Simulation summary

Task: estimate the DFT-r2SCAN result for ScAlTeO6 (space group P-31c, no. 163).
Answer: electron effective mass 1.20 m_e

Q: What does DFT-r2SCAN give for Cu6Ge (space group R-3m, no. 166)?
A: The average volume per atom is 12.0 Å³ per atom.

Task: estimate the DFT-r2SCAN result for InGaAl2N4 (space group P-42m).
Answer: length of lattice vector a 4.558 Å, cell length c 4.558 Å, D_calc 5.165 g/cm^3, mean nearest-neighbour (NN) spacing 1.944 Å, shortest bond length from In to its first coordination sphere 2.115 Å and distance from In to its farthest first-shell neighbor 2.115 Å

Q: What does r²SCAN with HSE06 band edges give for Ag_i in Ag6SiO4(SeO4) (space group I4_1/amd, no. 141) (at the chemical potentials of the host's decomposition phases)?
A: The formation energy at the VBM for charge state +1 is 0.89 eV and the formation energy at the VBM for charge state 0 is 1.54 eV.

Q: What does DFT-r2SCAN give for Pd4Au3Al2 (space group C2/m, no. 12)?
A: The shortest Pd–Al bond length is 2.55 Å, the shortest Pd–Au bond length is 2.71 Å and the NN Au–Au separation is 2.74 Å.

Q: What does DFT-r2SCAN give for ZrTe (space group I4_1md, no. 109)?
A: The modulus of rigidity is 56 GPa and the Young's modulus (Y) is 142 GPa.

Q: What does DFT-r2SCAN give for VZn2Al (space group P4/mmm, no. 123)?
A: The average volume per atom is 13.9 Å³ per atom.

Task: estimate the r²SCAN+rVV10 result for CHKN2 (space group P212121).
Answer: potassium 3p occupation number per atom 6.0, VBM-referenced center of mass of the occupied K 3p partial DOS -12.20 eV, carbon 2p occupation number per atom 2.0, VBM-referenced center of mass of the occupied C 2p partial DOS -4.31 eV, nitrogen 2p occupation number per atom 4.0 and VBM-referenced center of mass of the occupied N 2p partial DOS -2.95 eV

Q: What does r²SCAN+rVV10 give for InSbS3 (space group Pnma, no. 62) (calculated at 300 K)?
A: The median mean free path Λ of thermal energy carriers is 9.0 nm, the median velocity of the phonons responsible for heat conduction is 1.7 km/s and the median phonon scattering time for heat-carrying modes is 5.9 ps.

Task: estimate the DFT-r2SCAN result for GdPdTl (space group P-62m, no. 189).
Answer: K0 89 GPa

Task: estimate the r²SCAN+rVV10 result for Mn2TiS6 (space group P-3m1, no. 164).
Answer: saturation magnetization 0.42 T

Q: What does r²SCAN+rVV10 give for a film of trigonal Te(10-10) on hexagonal Si3N4(11-20)?
A: The work of separation W_sep is 1.38 J/m², the shortest interatomic distance across the interface is 2.04 Å and the interface dipole (ID) is -3.12 eV.

Task: estimate the r²SCAN+rVV10 shifted to the HSE06 gap result for C10H18Cl4CoN2O2 (space group P-1, no. 2).
Answer: long-wavelength refractive index 1.63, optical permittivity ε_opt 2.64, refractive index n (λ = 589 nm) 1.64, birefringence in the long-wavelength limit 0.122, birefringence value (Δn) at λ = 589 nm 0.130 and Vd 51

Task: estimate the r²SCAN with HSE06 band edges result for Sn_In in zinc-blende InN (at the chemical potentials of the host's decomposition phases) (remark: further charges may be stable; Its formation energy is below zero at every Fermi level, so either the crystal takes up this defect in bulk, or a competing phase that would limit it isn't listed).
Answer: defect formation enthalpy with the Fermi energy at midgap -1.11 eV

Q: What does r²SCAN+rVV10 give for Ba6PN2F3 (space group C2/m)?
A: The energy above the convex hull is 61 meV per atom, the cohesive energy Ec is 4.51 eV atom⁻¹ and the D_calc is 5.31 g/cm^3.

Q: What does r²SCAN+rVV10 give for Sc2Se3 (space group Fddd, no. 70)?
A: The modulus of rigidity is 37 GPa and the Young's modulus (Y) is 91 GPa.

Q: What does DFT-r2SCAN give for CaPd3Pt2 (space group P6/mmm)?
A: The Fermi-level density of states is 0.78 per eV per atom.

Q: What does DFT-r2SCAN give for Zr2Ge (space group I4/mcm)?
A: The modulus of rigidity is 90 GPa and the Young's modulus (Y) is 219 GPa.

Q: What does DFT-r2SCAN give for Pt2Cu3Au3 (space group Immm, no. 71)?
A: The CIELAB lightness L* is 84, the CIELAB red-green coordinate a* is -1, the CIELAB b* (+ yellow, − blue) is 6 and the C* value in CIELAB color space is 6.

Q: What does EAM (force field) give for AlMo3 (space group Fm-3m, no. 225) (remark: without LO-TO splitting)?
A: The highest Γ-point phonon frequency is 270 cm⁻¹.

Q: What does DFT-r2SCAN give for cubic BAs (space group F-43m) (remark: signs depend on the cell's orientation)?
A: The linear electro-optic coefficient r41 is 0.43 pm/V.

Task: estimate the DFT-PBEsol result for 8H-SiC (space group P63mc) (-1.5% uniaxial strain along [0001]).
Answer: frequency of the lowest Γ-point optical mode (negative values denote imaginary frequencies) 110.3 cm⁻¹, isotropic average of the lattice thermal conductivity tensor at 300 K 368.8 W m-1 K-1, lattice contribution to the thermal conductivity normal to the c axis at 300 K 416.9 W m-1 K-1, c-axis lattice thermal conductivity at 300 K 272.5 W m-1 K-1 and orientation-averaged phonon thermal conductivity at 300 K for isotopically pure material 418.8 W m-1 K-1
In the lab, unstrained SiC (4H, P63mc) shows a thermal conductivity of 4.9 W/(cm K) (298 K, high purity) and a thermal conductivity of 345 W/(m K) (single crystal, along c, 300 K, semi-insulating). In the lab, unstrained SiC (hexagonal α, P63mc) shows a thermal conductivity of 490 W/(m K) (single crystal, in the basal plane, 298 K).

Q: What does DFT-r2SCAN give for AgPN2 (space group I-42d, no. 122) (remark: signs depend on the cell's orientation)?
A: The lattice contribution to the linear electro-optic coefficient r41 is -0.47 pm/V and the lattice contribution to the linear electro-optic coefficient r63 is -0.50 pm/V.

Task: estimate the AFQMC, under hydrostatic pressure result for rock-salt BaO (based on the r2SCAN crystal structure) (remark: in a supercell of 8 atoms, carried to the infinite crystal by the RPA).
Answer: K0 78 GPa
In experiments on it, the bulk modulus is 74.06 GPa (298 K, isothermal).